| formula | space group | system | theory | remark | result | expt. |
|---|---|---|---|---|---|---|
| RuIr | Pmma | (001) surface, 14.1 Å film | r2SCAN | - | surface energy per unit area 2.95 J/m2 | - |
| monoclinic ZnTl2Cl4 | P21/m, No. 11 | - | r2SCAN+rVV10 | - | E_hull 0.0 meV/atom; atomisation energy per atom 3.00 eV per atom; ρ 5.28 g/cm^3; heat of formation with spin-orbit effects included -1.281 eV per atom | - |
| epsilon-FeO2H | - | - | r2SCAN+U | - | AFM ordering temperature (TN) 490 K; mean-field critical temperature 717 K; paramagnetic Curie–Weiss temperature -863 K; magnon energy bandwidth 77 meV; fastest spin-wave speed 28 km/s; minimum spin-wave velocity 14 km/s | FeO2H (goethite, Pnma): Néel temperature = 403 K; FeO2H (β, I4/m): Curie-Weiss temperature = -640 K |
| Co2Pd2AsP | P4mm | - | r2SCAN | - | phonon energy at 50% accumulation of the 77 K electrical resistivity 13 meV | - |
| tetragonal ZnCo2Mo | P4/mmm, No. 123 | - | r2SCAN | - | mean imaginary part of the interband dielectric function from 800 to 2500 nm 33 | - |
| monoclinic Tc2CoPbO8 | C2/m, No. 12 | - | r2SCAN+U | - | shortest Tc–O bond length 1.74 Å; shortest Co–O bond length 1.98 Å; shortest Pb–O bond length 2.52 Å | - |
| α-Ti3SiC2 | - | - | r2SCAN | - | r2SCAN London penetration depth λL in the clean limit, including any SOC correction 54 nm; ξ0 (clean limit, r2SCAN + any SOC correction) 1204 nm; λep⟨(ħω)²⟩ in r²SCAN, including any correction for spin–orbit coupling 626 meV²; Allen–Dynes logarithmic average frequency 29.5 meV | - |
| tetragonal InCu2BS4 | I-4, No. 82 | evaluated at temperature T = 300 K | r2SCAN | - | κph ∥ a 4.3 W/mK; lattice thermal conductivity along [010] 4.3 W/mK; lattice thermal conductivity along [001] 4.2 W/mK | - |
| chalcopyrite MgGeP2 | - | - | LDA (VWN) | - | calculated smallest valence-to-conduction band gap at the same k-point 1.327 eV | MgGeP2 (sphalerite, F-43m): band gap = 2.0 eV |
| triclinic Fe7P6O24 | P-1, No. 2 | - | r2SCAN+U | - | E_hull 0.0 meV/atom; ρ 3.84 g/cm^3 | - |
| tetragonal Zn2Ru2P | P4/mbm, No. 127 | - | r2SCAN | - | size of the Zn NMR quadrupolar coupling CQ 20.3 MHz; highest Zn NQR frequency 5.69 MHz; EFG Vzz (P) 12.1 ×10²¹ V/m²; phosphorus electric field gradient (EFG) asymmetry parameter 0.00 | - |
| tetragonal Pt4La2SbAs3 | P-4m2, No. 115 | - | r2SCAN | - | atomic volume 20.7 Å³/atom | - |
| hexagonal Rb6O | P63/m, No. 176 | - | r2SCAN | - | formation energy per atom -0.48 eV per atom | - |
| trigonal AgSbTeO6 | P-31c, No. 163 | - | r2SCAN with spin–orbit coupling | The undoped crystal's own electrons and holes change the coefficient by 10 μV/K or more up to 10¹⁸ per cm³ at 600 K and up to 10²⁰ at 900 K, and the second set's often at heavier doping and lower temperature too. Those values, of which some even have their sign reversed, hang on the gap, and on giving electrons and holes the same relaxation time. r2SCAN usually makes a gap too narrow. HSE06 gives these bands a gap of 1.85 eV | S_undoped(600 K) with DOS scattering -498 μV K⁻¹; S_undoped(900 K) with DOS scattering -323 μV K⁻¹ | - |
| rhombohedral Ga3InAs2Sb2 | R3m, No. 160 | -3% (11-20) biaxial strain | r2SCAN | - | lattice strain Δd/d0 of the (11-20) planes 2.169 % | - |
| orthorhombic SnAu2Sr2 | Immm, No. 71 | - | r2SCAN | - | spectral width of the indefinite-permittivity range 0.00 eV; mean imaginary part of the interband dielectric function from 800 to 2500 nm 31 | - |
| C18H10Cl2O2S2 | P-1 | - | LDA | doubtful | conduction-band effective mass 5.79 m0 | - |
| tetragonal In5CuYb | P4/mmm, No. 123 | - | SCAN+rVV10 | doubtful: it includes the strain energy of another functional's geometry | formation energy per atom -0.35 eV per atom | - |
| tetragonal RhLaC2 | P41, No. 76 | electron carriers | r2SCAN with spin–orbit coupling | The undoped crystal's own electrons and holes change the coefficient by 10 μV/K or more up to 10²⁰ per cm³ at 300 K, up to 10²¹ at 600 K and up to 10²¹ at 900 K, and the second set's often at heavier doping and lower temperature too. Those values, of which some even have their sign reversed, hang on the gap, and on giving electrons and holes the same relaxation time. r2SCAN can close a real gap. HSE06 gives these bands a gap of 0.19 eV | max. power factor/τ (Seebeck magnitude ≥ 100 μV/K, T = 300 K) 7.0 ×10¹⁰ W/(m K² s) | - |
| rhombohedral TiNBr | R-3m, No. 166 | -3% [11-20] uniaxial strain | MACE-MPA-0+D3(BJ) (machine-learned potential) | - | lowest zone-center optical phonon frequency (negative if imaginary) 65.82 cm⁻¹ | - |
| tetragonal GaCuFe2 | P4/mmm, No. 123 | - | r2SCAN | - | unscreened plasma frequency 6.03 eV; RMS Fermi velocity 6.26 ×10⁵ m/s; resistivity–mean free path product (ρλ) 10.1 ×10⁻¹⁶ Ω m²; lowest Drude plasma frequency 5.81 eV; max. plasma freq. 6.45 eV; product of bulk resistivity and mean free path (ρ0λ) along the optimal axis 9.93 ×10⁻¹⁶ Ω m² | - |
| Y5InTe4 | I4/m | - | r2SCAN+rVV10 | metallic, and in good metals electrons carry most of the heat | B/G ratio 1.78; longitudinal sound velocity 4.25 km/s; sound velocity vT (shear mode) 2.41 km/s; vm 2.68 km/s; Debye temperature θD 259 K; lower limit of lattice thermal conductivity 0.53 W/mK | - |
| Sr2MgUO6 | P21/c | - | r2SCAN | - | EFG Vzz (Sr) -4.45 ×10²¹ V/m²; strontium electric field gradient (EFG) asymmetry parameter 0.48; size of the Sr NMR quadrupolar coupling CQ 32.8 MHz; highest Sr NQR frequency 5.37 MHz; EFG Vzz (Mg) 0.118 ×10²¹ V/m²; magnesium electric field gradient (EFG) asymmetry parameter 0.26 | - |
| cubic Rh7Hf4Ge6 | Im-3m, No. 229 | - | r2SCAN | - | unscreened plasma energy of the conduction electrons 2.11 eV; lowest-energy plasmon 20.52 eV; solar-weighted absorptance of an optically thick sample 47 %; luminous transmittance of a 10 nm thick film 17 %; mean imaginary part of the interband dielectric function from 800 to 2500 nm 19 | - |